formula & space group & system & method & remark & result & experiment \\
\hline
Pd1 Sb1 Sr1 & P$\bar{6}$m2, no. 187 & +1% uniaxial strain along [1-100] & DFT-r2SCAN & - & minimum optical phonon frequency ω$_{min}$ at the Γ point (imaginary modes negative) 89.61 cm-1 & - \\
Ba2 Ge1 & Pnma, no. 62 & Y atom occupying a Ba lattice site (YBa), site 4c at 0.15 0.25 0.58, in the growth that favours it most & r2SCAN with HSE06 band edges & further charges may be stable & defect formation energy at the valence band maximum (q = +1) -0.15 eV; defect formation energy at the valence band maximum (q = 0) 0.15 eV & - \\
N1 Zr2 & P$\bar{3}$m1, no. 164 & - & DFT-r2SCAN & - & stiffness matrix element C$_{11}$ 324 GPa; stiffness matrix element C$_{12}$ 60.3 GPa; stiffness matrix element C$_{13}$ 88.5 GPa; stiffness matrix element C$_{33}$ 311 GPa; stiffness matrix element C$_{44}$ 40.3 GPa; stiffness matrix element C$_{14}$ -34.0 GPa & - \\
gallium sesquisulfide (Ga$_2$S$_3$) & Imm2, no. 44 & -0.5% biaxial strain in the (001) plane & SCAN+rVV10 & - & computed minimum vertical band gap 2.055 eV & unstrained Ga2S3 (Cc): band gap = 3.4 eV \\
Ba1 P2 Rh2 & I4/mmm, no. 139 & - & DFT-r2SCAN & - & formation energy -1.10 eV/atom & - \\
vanadyl arsenate (VO(AsO$_4$)) & Pnma, no. 62 & S atom occupying an As lattice site (S$_{\mathrm{As}}$) & the study of a defect in HSE06 (on r2SCAN's structures) & - & donor level below the CBM (HSE06) 1.24 eV; min(E$_T$ − E$_V$, E$_C$ − E$_T$) for the deepest defect level in HSE06 1.24 eV & - \\
Au1 C2 Nb4 Zn1 & P$\bar{6}$m2, no. 187 & - & DFT-PBEsol & - & formation energy -0.45 eV/atom & - \\
Ga4 Mg4 Sr5 & I4/m, no. 87 & - & DFT-r2SCAN & - & DOS(E$_F$) 0.67 per eV per atom & - \\
Ag1 Mg1 Pd14 & Amm2, no. 38 & - & DFT-r2SCAN & - & principal EFG component V$_{zz}$ at the Mg site 0.52 ×10²¹ V/m²; asymmetry parameter of the electric field gradient at Mg 0.56; absolute value of eQV_zz/h at the magnesium nucleus 2.52 MHz; highest ν$_{NQR}$(Mg) 0.718 MHz; principal EFG component V$_{zz}$ at the Ag site 6.52 ×10²¹ V/m²; asymmetry parameter of the electric field gradient at Ag 0.15 & - \\
C1 Cs1 N2 Rb1 & Cm, no. 8 & - & r2SCAN + SOC & - & r2SCAN+SOC band gap 3.28 eV & - \\
Mn3 O10 Sr4 & Cmce, no. 64 & - & r2SCAN+U and HSE06 & - & static dielectric constant ε$_0$ 20.3 & - \\
β-GaS & P63/mmc & interstitial N & the study of a defect in DD-RSH-CAM (with r2SCAN+rVV10's lattice and size correction) & - & DD-RSH-CAM donor ionization energy 2.24 eV; defect acceptor level above the VBM (DD-RSH-CAM) 0.56 eV; DD-RSH-CAM energy separation between the deepest defect level and the nearer of the VBM and CBM 0.56 eV & - \\
ordered Ba$_{1.5}$Ca$_{0.5}$Ge & Ibam, no. 72 & hole-type charge carriers & HSE06 + SOC & - & maximum PF/τ at 300 K 5.5 ×10¹⁰ W/(m K² s); maximum PF/τ at 600 K 16 ×10¹⁰ W/(m K² s); maximum PF/τ at 900 K 24 ×10¹⁰ W/(m K² s) & - \\
Ir4 Sr1 Y1 & F$\bar{4}$3m, no. 216 & - & PET-OMat-S (machine-learned potential) & - & compression modulus 168 GPa & - \\
K$_2$(HCO$_3$)F·H$_2$O & P2$_1$/m, no. 11 & - & DFT-r2SCAN & - & minimum H–O interatomic distance 0.98 Å; minimum C–O interatomic distance 1.25 Å; minimum H–F interatomic distance 1.52 Å; minimum K–F interatomic distance 2.68 Å & - \\
titanium monosilicide (TiSi) & Cmcm, no. 63 & - & PET-MAD-S 1.6 (machine-learned potential) & - & volume 14.8 A^3/atom & - \\
Cr1 Pt2 Ta1 & P4/mmm, no. 123 & - & DFT-r2SCAN & - & N_5d(E$_F$) of Ta in states/(eV·Ta atom) 0.99; N_3d(E$_F$) of Cr in states/(eV·Cr atom) 1.47; N_5d(E$_F$) of Pt in states/(eV·Pt atom) 0.43 & - \\
As2 Ca2 Mn1 & Cmc2$_1$, no. 36 & at 600 K & DFT-r2SCAN & - & lattice thermal conductivity 1.5 W m-1 K-1; κ$_L$ (isotopically pure) 1.5 W m-1 K-1; phonon thermal conductivity κ$_{ph}$ in grains of size 100 nm 1.3 W m-1 K-1; lattice thermal diffusivity (D$_{lat}$) 0.92 mm²/s; isochoric heat capacity per unit volume 1.67 MJ/(m³ K); anharmonic phonon linewidth as a percentage of phonon frequency (weighted by heat capacity) 2.9 & - \\
Hf4 Ir5 Y1 & P4/mmm, no. 123 & - & DFT-r2SCAN & - & plasma frequency ω$_p$ 4.48 eV; Fermi velocity v$_F$ (rms) 4.64 ×10⁵ m/s; ρ$_0$ × λ 12.7 ×10⁻¹⁶ Ω m²; min. plasma freq. 1.35 eV; largest principal plasma frequency 5.40 eV; ρ × λ (best axis) 8.90 ×10⁻¹⁶ Ω m² & - \\
ZrS3 & P21/m & - & HSE06+D3 & - & computed minimum vertical band gap 2.038 eV & smallest direct gap = 2.57 eV (ZrSe3 type, single crystal, E perpendicular to b, optical absorption) \\
P replacing Ge or Si at the interface of SiO$_2$ grown on Si$_{0.75}$Ge$_{0.25}$(001) & - & 1.66×10¹⁴ per cm² & DFT-r2SCAN & a nearly equal site gives another shift; includes band bending; an idealized interface; this method failed its lab check & dopant-induced potential step at the SiO$_2$/Si$_{0.75}$Ge$_{0.25}$ interface (positive when SiO$_2$ bands rise relative to Si$_{0.75}$Ge$_{0.25}$) -0.81 eV & - \\
In1 La1 O6 Te1 & P$\bar{3}$1c, no. 163 & conduction electrons & HSE06 + SOC & - & maximum PF/τ at 300 K 2.7 ×10¹⁰ W/(m K² s); maximum PF/τ at 600 K 7.8 ×10¹⁰ W/(m K² s); maximum PF/τ at 900 K 14 ×10¹⁰ W/(m K² s) & - \\
Ca$_3$Ti$_2$O$_7$(100) on a Sr$_2$ZnN$_2$(001) substrate & - & - & r2SCAN+rVV10 & - & ideal work of separation (W$_{sep}$) 1.87 J/m^2; minimum atom–atom distance between film and substrate 2.33 Å; interfacial dipole 0.97 eV & - \\
Al8 Ir1 La2 & P4/mmm, no. 123 & recoil-free γ-ray resonance absorption by iridium-193 & DFT-r2SCAN & - & isomeric shift of iridium referred to Ir metal 0.57 mm/s & - \\
CaAl2Si2-type BaMg$_2$As$_2$ & - & Ba monovacancy (VBa), in the growth that favours it most & r2SCAN+rVV10 with HSE06 band edges & further charges may be stable & defect formation energy at the valence band maximum (q = +2) 2.62 eV; defect formation energy at the valence band maximum (q = -1) 2.43 eV; defect formation energy at the valence band maximum (q = -2) 2.94 eV & - \\
CuAlSi & F-43m & - & DFT-r2SCAN & - & L* (CIELAB colour) 75; colour parameter a* 5; CIELAB b* -14; chroma C* 15 & - \\
Ba1 F6 V2 & P$\bar{3}$1m, no. 162 & - & DFT-HSE06 & - & maximum absolute site-projected moment within V spheres 2.29 Bohr magnetons & - \\
Sr3Al2As4 & C2/c & +1.5% biaxial strain in the (100) plane & DFT-r2SCAN & - & minimum optical phonon frequency ω$_{min}$ at the Γ point (imaginary modes negative) 54.46 cm-1; mean electronic dielectric constant ε$_∞$ 7.970; polarization-averaged long-wavelength refractive index 2.823 & - \\
Bi2 Po2 Se1 & R$\bar{3}$m, no. 166 & - & r2SCAN+rVV10 & - & computed bandgap energy 0.14 eV & - \\
Ca4BiSbO & I4mm & holes & r2SCAN + SOC & The undoped crystal's own electrons and holes change the coefficient by 10 μV/K or more up to 10¹⁸ per cm³ at 900 K, and the second set's often at heavier doping and lower temperature too. Those values hang on the gap, and on giving electrons and holes the same relaxation time. r2SCAN usually makes a gap too narrow. HSE06 gives these bands a gap of 1.09 eV & Seebeck coefficient at 300 K and a carrier concentration of 1e+18 cm⁻³ 364 μV K⁻¹; Seebeck coefficient at 300 K and a carrier concentration of 1e+19 cm⁻³ 189 μV K⁻¹; Seebeck coefficient at 300 K and a carrier concentration of 1e+20 cm⁻³ 78 μV K⁻¹; Seebeck coefficient at 300 K and a carrier concentration of 1e+21 cm⁻³ 19 μV K⁻¹ & - \\
monoclinic double perovskite Sr$_2$YbNbO$_6$ & - & - & PBE+D3 & - & net magnetization 0.10 Bohr magnetons per atom & - \\
C1 Ga2 Ti6 & P4/mmm, no. 123 & Ta atom occupying a Ti lattice site (TaTi) (12-fold site), 1 in 24 & DFT-r2SCAN & - & mean density of states in a window of roughly ±0.4 eV centred on E$_F$ 0.923 states/eV per atom & - \\